Calculated properties

crystal & space group & functional & remark & net magnetic moment [μB/formula unit] \\
\hline
La$_{6}$Sn$_{6}$V$_{5}$S$_{22}$ & #2 & r2SCAN+rVV10 & - & 0.00 \\
Al$_{2}$Ti$_{3}$N$_{4}$ & #164 & r2SCAN meta-GGA & - & 0.00 \\
Li$_{2}$BC & #160 & r2SCAN meta-GGA & - & 0.00 \\
PdTa$_{2}$O$_{7}$ & #52 & r2SCAN+rVV10 & - & 0.00 \\
LuGa$_{3}$(NO$_{2}$)$_{4}$(NO$_{3}$)$_{16}$ & #82 & HSE06+D3 & - & 0.00 \\
trirutile cobalt tantalate & - & r2SCAN meta-GGA & other calculations of this phase find no net moment & 3.00 \\
CsTl$_{2}$BiBr$_{6}$ & #4 & r2SCAN+rVV10 & - & 0.00 \\
EuH2 & Pnma & r2SCAN+rVV10 & - & 7.00 \\
TiHg & P4/mmm & r2SCAN meta-GGA & - & 0.00 \\
SrTaO2N & Cc & HSE06 hybrid DFT & - & 0.00 \\
roaldite (tetrairon nitride) & - & r2SCAN+D3 & - & 10.8 \\
CsCeCdSe$_{3}$ & #63 & DFT-LDA & - & 1.00 \\